First-principles data

Calculations on Na₂CuF₄ (space group P2₁/c) with PBE+U yield a magnetic moment of 1.00 μB per formula unit. Calculations on Ti₂InB₂ (space group P6₃/mmc) with r2SCAN+rVV10 yield a magnetic moment of 0.00 μB per formula unit. With PBEsol, we obtain for Mg₂Rh₃Ge (space group P3̄m1) a magnetic moment of 0.00 μB per formula unit. With rMGGAC, we obtain for Co₂Au₂CuSb (space group P6̄m2) (remark: doubtful: the run may have ended in a false, metastable or unconverged electronic or spin state; another spin order may be lower) a magnetic moment of 1.98 μB per formula unit. Calculations on GaZrCl (space group P4/nmm) with r2SCAN yield a magnetic moment of 0.00 μB per formula unit. Calculations on Li4PaAgSi3 (space group Pmm2) with r2SCAN yield a magnetic moment of 0.00 μB per formula unit. Calculations on Ca₂Pd₃Bi₄ (space group I4/mmm) with r2SCAN yield a magnetic moment of 0.00 μB per formula unit. Calculations on RuCo₂Ni₂Al₅ (space group Amm2) with PBEsol yield a magnetic moment of 0.32 μB per formula unit. With PBEsol, we obtain for Cs₃CoBr₅ (space group I4/mcm) a magnetic moment of 3.00 μB per formula unit. With r2SCAN, we obtain for LuZrN₂ (space group Pmma) a magnetic moment of 0.00 μB per formula unit. With r2SCAN+rVV10, we obtain for HgB₂O₃F (space group P3̄) a magnetic moment of 0.00 μB per formula unit. Calculations on Rb2PaWO6 (space group Fm-3m) with HSE06 yield a magnetic moment of 0.00 μB per formula unit.